DFT results

[r²SCAN+rVV10 with HSE06 band edges] CaSe(100) (Fm-3m)/BaZrO3(100) (Pm-3m) heterointerface: barrier height for holes going from CaSe to BaZrO3 = 2.29 eV, barrier height for electrons going from BaZrO3 to CaSe = 0.46 eV
[r²SCAN+rVV10 with HSE06 band edges] In2Si2O7(110) (C2/m)/MoS2(0001) (P6_3/mmc) heterointerface: barrier height for holes going from In2Si2O7 to MoS2 = -2.80 eV, barrier height for electrons going from MoS2 to In2Si2O7 = 0.529 eV
[r²SCAN+rVV10 with HSE06 band edges] Mg4Nb2O9(0001) (P-3c1)/GeSb2Te4(0001) (R-3m) heterointerface: barrier height for holes going from Mg4Nb2O9 to GeSb2Te4 = -0.914 eV, barrier height for electrons going from GeSb2Te4 to Mg4Nb2O9 = 4.10 eV
[r²SCAN+rVV10 with HSE06 band edges] PrOCl(001) (P4/nmm)/PrSF(001) (P4/nmm) heterointerface (remark: 4f levels left out): barrier height for holes going from PrOCl to PrSF = -0.945 eV, barrier height for electrons going from PrSF to PrOCl = 2.87 eV
[r²SCAN+rVV10 with HSE06 band edges] SrBi2O4(100) (C2/m)/Ga7Te10(01-12) (R32) heterointerface: barrier height for holes going from SrBi2O4 to Ga7Te10 = -1.32 eV, barrier height for electrons going from Ga7Te10 to SrBi2O4 = 0.73 eV
[r²SCAN+rVV10 with HSE06 band edges] F-43m BP(110) on Amm2 BaTiO3(010): barrier height for holes going from BP to BaTiO3 = 2.72 eV, barrier height for electrons going from BaTiO3 to BP = 1.16 eV
[r²SCAN+rVV10 with HSE06 band edges] InSb(110) (F-43m)/BaAgSb(10-12) (P6_3/mmc) heterointerface: barrier height for holes going from InSb to BaAgSb = -0.226 eV, barrier height for electrons going from BaAgSb to InSb = -0.492 eV
[r²SCAN+rVV10 with HSE06 band edges] Imma Zn2SnO4(010) [spinel (110)] on Fm-3m MgO(100): barrier height for holes going from Zn2SnO4 to MgO = 0.686 eV, barrier height for electrons going from MgO to Zn2SnO4 = -3.19 eV
[r²SCAN+rVV10 with HSE06 band edges] GeSe(100) (Pnma)/SrN6(001) (Fddd) heterointerface: barrier height for holes going from GeSe to SrN6 = 3.23 eV, barrier height for electrons going from SrN6 to GeSe = -0.356 eV
[r²SCAN+rVV10 with HSE06 band edges] Pnma MoO3(100) on I-42d CuAlSe2(110): barrier height for holes going from MoO3 to CuAlSe2 = -2.45 eV, barrier height for electrons going from CuAlSe2 to MoO3 = -1.55 eV
[r²SCAN+rVV10 with HSE06 band edges] Si(111) (Fd-3m)/SrGd2O4(001) (Pnma) heterointerface (remark: 4f levels left out): barrier height for holes going from Si to SrGd2O4 = 2.14 eV, barrier height for electrons going from SrGd2O4 to Si = -1.83 eV
[r²SCAN+rVV10 with HSE06 band edges] AlGa3N4(010) (Cm) [wurtzite (11-20)]/BaPdS2(010) (Cmcm) heterointerface: barrier height for holes going from AlGa3N4 to BaPdS2 = -1.01 eV, barrier height for electrons going from BaPdS2 to AlGa3N4 = 1.52 eV
[r²SCAN+rVV10 with HSE06 band edges] Na2PtO2(001) (Immm)/CdTe(110) (F-43m) heterointerface: barrier height for holes going from Na2PtO2 to CdTe = -0.358 eV, barrier height for electrons going from CdTe to Na2PtO2 = 1.54 eV
[r²SCAN+rVV10] BeTe(110) (F-43m)/ZnSnP2(110) (I-42d) heterointerface, lattice match 3 (remark: this method missed its lab check): barrier height for holes going from BeTe to ZnSnP2 = 0.01 eV, barrier height for electrons going from ZnSnP2 to BeTe = 0.75 eV
[r²SCAN+rVV10 with HSE06 band edges] ZnS(110) (F-43m)/AlP(110) (F-43m) heterointerface: barrier height for holes going from ZnS to AlP = -0.64 eV
[r²SCAN+rVV10 with HSE06 band edges] AgLaOS(102) (P4/nmm)/Cu2S(101) (P4_32_12) heterointerface: barrier height for holes going from AgLaOS to Cu2S = -0.0959 eV, barrier height for electrons going from Cu2S to AgLaOS = 0.981 eV
[r²SCAN+rVV10 with HSE06 band edges] SrGa4O7(100) (C2/c)/PtF4(010) (Fdd2) heterointerface: barrier height for holes going from SrGa4O7 to PtF4 = -0.86 eV, barrier height for electrons going from PtF4 to SrGa4O7 = 0.21 eV
[r²SCAN+rVV10 with HSE06 band edges] InSb(100) (F-43m)/BaSnO3(100) (Pm-3m) heterointerface: barrier height for holes going from InSb to BaSnO3 = 2.83 eV, barrier height for electrons going from BaSnO3 to InSb = 0.332 eV
[r²SCAN+rVV10 with HSE06 band edges] BaCl2(001) (Pnma)/Lu2SiO5(11-1) (C2/c) heterointerface: barrier height for holes going from BaCl2 to Lu2SiO5 = -0.09 eV, barrier height for electrons going from Lu2SiO5 to BaCl2 = -0.36 eV
[r²SCAN+rVV10] CuInSe2(110) (I-42d)/AlInAs2(112) (P-4m2) [zincblende (110)] heterointerface, lattice match 2 (remark: not checked against measurements): barrier height for holes going from CuInSe2 to AlInAs2 = 0.28 eV, barrier height for electrons going from AlInAs2 to CuInSe2 = -0.84 eV
[r²SCAN+rVV10 with HSE06 band edges] Cs2PbCl6(111) (Fm-3m)/CaMg2N2(0001) (P-3m1) heterointerface: barrier height for holes going from Cs2PbCl6 to CaMg2N2 = -1.97 eV, barrier height for electrons going from CaMg2N2 to Cs2PbCl6 = -2.86 eV
[r²SCAN+rVV10 with HSE06 band edges] F-43m InP(100) on I-43m Li3NbO4(100), fit 2: barrier height for holes going from InP to Li3NbO4 = 3.16 eV, barrier height for electrons going from Li3NbO4 to InP = -0.941 eV
[r²SCAN+rVV10 with HSE06 band edges] C2/c Ta2O5(110) on I4/mmm BaO2(001): barrier height for holes going from Ta2O5 to BaO2 = -0.45 eV, barrier height for electrons going from BaO2 to Ta2O5 = 0.38 eV
[r²SCAN+rVV10 with HSE06 band edges] Si3Ge(112) (P-4m2) [diamond structure (110)]/CdSe(110) (F-43m) heterointerface: barrier height for holes going from Si3Ge to CdSe = 1.70 eV, barrier height for electrons going from CdSe to Si3Ge = 1.14 eV
[r²SCAN+rVV10 with HSE06 band edges] La2Si2O7(011) (P2_1/c)/TlCl(100) (Pm-3m) heterointerface: barrier height for holes going from La2Si2O7 to TlCl = -1.13 eV, barrier height for electrons going from TlCl to La2Si2O7 = 3.55 eV
[r²SCAN+rVV10 with HSE06 band edges] Bi2GeTe4(0001) (R-3m)/PbTi3O7(001) (P2_1/m) heterointerface: barrier height for holes going from Bi2GeTe4 to PbTi3O7 = 1.79 eV
[r²SCAN+rVV10 with HSE06 band edges] P21/c SrBiO3(010) on Pn-3m Cu2O(110): barrier height for holes going from SrBiO3 to Cu2O = 0.0785 eV, barrier height for electrons going from Cu2O to SrBiO3 = -0.784 eV
[r²SCAN+rVV10 with HSE06 band edges] SrZrN2(10-14) (R-3m)/BaZnF4(010) (Cmc2_1) heterointerface: barrier height for holes going from SrZrN2 to BaZnF4 = 5.57 eV, barrier height for electrons going from BaZnF4 to SrZrN2 = -0.45 eV
[r²SCAN+rVV10 with HSE06 band edges] CsHgF3(110) (Pm-3m)/GaN(110) (F-43m) heterointerface: barrier height for holes going from CsHgF3 to GaN = -1.78 eV, barrier height for electrons going from GaN to CsHgF3 = -2.45 eV
[r²SCAN+rVV10 with HSE06 band edges] WS2(0001) (P6_3/mmc)/MgTiO3(0001) (R-3) heterointerface: barrier height for holes going from WS2 to MgTiO3 = 0.963 eV, barrier height for electrons going from MgTiO3 to WS2 = -2.80 eV
[r²SCAN+rVV10 with HSE06 band edges] SrN6(113) (Fddd)/CaBr2(110) (Pnnm) heterointerface: barrier height for holes going from SrN6 to CaBr2 = 0.55 eV, barrier height for electrons going from CaBr2 to SrN6 = -0.42 eV
[r²SCAN+rVV10 with HSE06 band edges] Xe(111) (Fm-3m)/MoSe2(0001) (P6_3/mmc) heterointerface: barrier height for holes going from Xe to MoSe2 = -2.66 eV, barrier height for electrons going from MoSe2 to Xe = 2.90 eV